First-principles data

r²SCAN+rVV10 predicts that the V(110)/NiGe(011) interface has an interface spacing of 1.79 Å.
hybrid DFT (HSE06) predicts that CsK3GaI5 in P1, #1 (remark: doubtful: it includes the strain energy of another functional's geometry) has an E_mix (ref. K4GaI5 and Cs4GaI5, both I4) of 10.34 meV/atom.
DFT (r2SCAN) predicts that amorphous Al40Y37Si23 oxide (remark: a learned potential made the glass) has a computed band gap (tail states included) of 4.541 eV.
DFT (r2SCAN) predicts that CdSnGeAsP in P1, #1 has an average net Bader charge per Cd atom of 0.49 e, an average net Bader charge per Sn atom of 0.59 e, an average net Bader charge per Ge atom of 0.38 e, an average net Bader charge per As atom of -0.70 e and an average net Bader charge per P atom of -0.77 e.
DFT (r2SCAN) gives LaCo2Zn in R-3m, #166 a magnetic moment per atom of 0.00 μB/atom.
DFT (PBEsol) predicts that BeCdSnO4 in I-4 has a lowest Γ-point phonon frequency excluding acoustic modes (imaginary reported as negative) of 103.1 cm^-1, a mean high-frequency relative permittivity of 4.180 and a mean long-wavelength refractive index of 2.045.
DFT (r2SCAN) predicts that CaScNi2Al4 in Amm2, #38 has a shortest Ni–Al bond length of 2.42 Å, a shortest Sc–Ni bond length of 2.67 Å and a shortest Ca–Ni bond length of 2.71 Å.
DFT (r2SCAN) gives In4Al3P4As3 in R3m (at 0.5 GPa) a unit-cell edge length a of 4.096 Å, a lattice parameter c of 70.31 Å, a density ρ of 4.335 g/cc, a nearest-neighbor distance averaged over all atoms of 2.455 Å, a shortest In–neighbor distance in the first coordination shell of 2.529 Å and a longest center-to-vertex distance in the In coordination polyhedron of 2.640 Å.
DFT (PBEsol) gives Hf8Ta in I4/mmm a N(E) within ~0.2 eV of EF of 1.425 states/eV per atom.
r²SCAN+U shifted to the HSE06 gap predicts that Sr6AlMo3O14 in C2, #5 has a computed excess of the optical onset over the energy gap of 0.11 eV, a direct absorption onset at α = 10 μm⁻¹ of 1.45 eV and a theoretical maximum power conversion efficiency of a 0.5 μm thick solar cell from direct absorption of 30.0 %.
DFT (r2SCAN) gives NiIn31S32 in Cm, #8 a density ρ of 4.94 g/cc, a decomposition energy ΔEd (compound minus competing phases) of 36 meV/atom and a cohesive energy of 3.38 eV/atom.
DFT (r2SCAN) gives Y3NiPd2 in P4/mmm, #123 an unscreened plasma energy of the conduction electrons of 5.98 eV, a ħω of the lowest plasmon of 11.41 eV, a negative of the ratio of the real to the imaginary part of the permittivity at 633 nm of 0.51, a total solar absorptance of an opaque surface of 40 %, a fraction of daylight transmitted by a 10-nm-thick film of 45 % and a width of the photon-energy range with hyperbolic dispersion of 0.00 eV.
N12 predicts that Cs2YbCl4 in I4/mmm, #139 (under 4.5 GPa) has a lowest Γ-point phonon frequency excluding acoustic modes (imaginary reported as negative) of 51.82 cm^-1.
r²SCAN+rVV10 gives MgCl2·10H2O in C2/m, #12 a me* (DOS) of 0.46 mₑ, an effective density of states in the conduction band at 300 K of 7.8e+18 cm^-3, a spacing of the two lowest CBs of 2.63 eV, a mh* of 6.0 mₑ, a density of states effective mass of holes of 11 mₑ and a valence band effective density of states Nv at 300 K of 9.7e+20 cm^-3.
DFT (r2SCAN) gives BaLaGaO4 in P2_12_12_1, #19 a pressure shift rate of the highest-frequency vibrational mode of 6.2 cm-1/GPa, a mode gamma of the highest-energy phonon of 0.94, a lowest mode Grüneisen parameter γi, excluding modes below 50 cm-1 of 0.36 and a B of 106 GPa.
r²SCAN with HSE06 band edges predicts that interstitial Pd in monoclinic HfO2 in P21/c (in the growth that favours it most) has a formation energy E_f of the defect with charge -2 for a Fermi level at the top of the valence band of 14.01 eV.